First-principles data

orthorhombic CuUKS3 in Cmcm by PBEsol -> volume of the conventional unit cell (24 atoms) 543.4 Å³
orthorhombic Y2Si3Al3 in Pmmm by LDA -> unit cell volume 139.9 Å³, number of formula units Z 1
orthorhombic IrLaAs2 in Cmcm by r2SCAN -> unit cell volume 335.4 Å³, number of formula units Z 4
C14 Os2Y in P6_3/mmc by revPBE+D3 -> unit cell volume (12 atoms) 210.5 Å³
In5As4Sb in R3m by r2SCAN -> volume of the unit cell (hexagonal axes) 894.2 Å³, number of formula units Z 3, volume per atom 29.81 Å³
Cs2SnCl3I in I4mm by PBEsol -> conventional cell volume 553.0 Å³, number of atoms in the cell 14, volume per atom 39.50 Å³
trigonal SnO2 in P3_121 by MACE-MPA-0 (machine-learned potential) -> unit cell volume 174.2 Å³, number of atoms in the cell 9, volume per atom 19.35 Å³
tetragonal CaSe2 in I4/mmm by PBEsol+D3 -> cell volume V (Z = 2) 144.4 Å³
rhombohedral MoMg6H12 in R-3 by r2SCAN+rVV10 -> volume of the conventional unit cell (hexagonal axes) 513.0 Å³, number of atoms in the cell 57
C14 Laves phase ScTc2 in P63/mmc by PBEsol -> unit-cell volume (Z = 4) 197.0 Å³
rhombohedral ordered Cs0.5Rb1.5LiInCl6 in R3m by SevenNet-0 (machine-learned potential) -> volume of the unit cell (hexagonal axes) 1709 Å³, number of atoms in the cell 60
GaAlP2 in I-42d by r2SCAN -> cell volume V (16 atoms) 326.7 Å³